Simulation summary

| Crystal | Symmetry | Theory | Result |
|---|---|---|---|
| rock-salt YSb | - | DFT (r2SCAN) | G 40 GPa; modulus of elasticity 100 GPa |
| Y₈GeTe₄Se₃ | R3̄m | r²SCAN+rVV10 | G 42.3 GPa; modulus of elasticity 106 GPa; negative ratio of transverse to axial strain 0.26; density 5.99 g/cm3; incompressibility K 72.6 GPa; universal anisotropy index A^U 1.4 |
| SrCaZnP2 | Cmc21 | DFT (r2SCAN) | G 36.1 GPa; modulus of elasticity 88.8 GPa; negative ratio of transverse to axial strain 0.23; density 3.63 g/cm3; incompressibility K 52.7 GPa; universal anisotropy index A^U 0.66 |
| CuY₂Ca | P4/mmm | DFT (r2SCAN) | G 22.5 GPa; modulus of elasticity 57.2 GPa; negative ratio of transverse to axial strain 0.27; density 4.01 g/cm3; incompressibility K 41.6 GPa; universal anisotropy index A^U 0.26 |
| Sc₂SeS₂ | C2/m | r²SCAN+rVV10 | G 42 GPa; modulus of elasticity 103 GPa |
| SnB₄S₇ | Pmn2₁ | DFT (r2SCAN) | G 53 GPa; modulus of elasticity 123 GPa |
| ZrYSb₂ | R3̄m | r²SCAN+rVV10 | G 44.1 GPa; modulus of elasticity 112 GPa; negative ratio of transverse to axial strain 0.27; density 6.55 g/cm3; incompressibility K 81.8 GPa; universal anisotropy index A^U 2.2 |
| ZrIrSi | Pnma | DFT (r2SCAN) | G 120 GPa; modulus of elasticity 304 GPa |
| FeNi₄S₄ | I4̄2m | DFT (r2SCAN) | G 41 GPa; modulus of elasticity 106 GPa |
| Ti6Sn2P | P-62m | DFT (r2SCAN) | G 56.9 GPa; modulus of elasticity 149 GPa; negative ratio of transverse to axial strain 0.31; density 5.87 g/cm3; incompressibility K 127 GPa; universal anisotropy index A^U 1.1 |
| Ca2RuH6 | Fm-3m | r²SCAN+rVV10 | G 46 GPa; modulus of elasticity 111 GPa |
| Tl₃Ca₄Li | R3̄m | DFT (r2SCAN) | G 22 GPa; modulus of elasticity 54 GPa |